formula, symmetry, system, method, remark, result, observed
bcc Nd, Im-3m, -, r2SCAN, 4f moments left out, d ln μ/d ln V of the magnetic moment μ -0.08; bulk modulus of elasticity 32.9 GPa, Nd (P63/mmc): bulk modulus 32.7 GPa
Fr2KLaF6, Fm-3m, -, r2SCAN, -, energy above the hull (EAH) 15 meV/atom; ρ_calc 5.27 g/cm^3; formation energy with SOC -3.504 eV atom⁻¹, -
Ac5Am, Cmmm, -, r2SCAN, -, plasma energy ħω_p 2.92 eV; root mean square (RMS) electron velocity on the Fermi surface 3.53 ×10⁵ m/s; product of electrical resistivity ρ and carrier mean free path λ 21.5 ×10⁻¹⁶ Ω m²; lowest Drude plasma frequency 2.40 eV; ħω_p (max) 3.16 eV; product of bulk resistivity and mean free path (ρ_0λ) along the optimal axis 18.6 ×10⁻¹⁶ Ω m², -
Zn4Ga9Al11, Cmmm, -, r2SCAN, -, avg. Bader vol. (Zn) 17.1 Å^3; avg. Bader vol. (Ga) 19.5 Å^3; avg. Bader vol. (Al) 14.2 Å^3, -
GdYS3, Pnma, -, r2SCAN, -, average spin moment per Gd atom including induced moments 7 μB, -
Nb3MoAl2C2, P3m1, -, HSE06, -, calculated energy gap 0.00 eV, -
I41/amd YSi2(001) on P21/c ZnAs2(100), -, -, r²SCAN+rVV10, -, d_min (film–substrate) 2.40 Å; interface dipole barrier 0.27 eV, -
alpha-BeI2, Ibam, holes, HSE06 with spin–orbit coupling, -, maximum PF/τ at 300 K 7.4 ×10¹⁰ W/(m K² s); maximum PF/τ at 600 K 19 ×10¹⁰ W/(m K² s); maximum PF/τ at 900 K 27 ×10¹⁰ W/(m K² s), -
Sr2Ag2ZrS5 (0 1 0) surface, C2/m, t_film = 7.7 Å, TPSS, -, surface electron affinity (EA) 3.39 eV, -
Mg2Mo3O8, P63mc, free carriers (electrons), HSE06 with spin–orbit coupling, "The electrons are so heavy that they may hop rather than move in bands, which the calculation assumes", maximum PF/τ at 300 K 17 ×10¹⁰ W/(m K² s); maximum PF/τ at 600 K 15 ×10¹⁰ W/(m K² s); maximum PF/τ at 900 K 13 ×10¹⁰ W/(m K² s), -
KNa3Ag2As2, Pm, -, r2SCAN, -, "4p-projected electron count per As site in the occupied bands 4.5; arsenic 4p band centre (filled states only, valence band top at zero) -1.28 eV", -
hexagonal NbSe2(0001)/rhombohedral CuInO2(01-12) interface, -, -, r²SCAN+rVV10, this method failed a lab check: work of separation, work of separation per unit area 0.73 J m⁻², -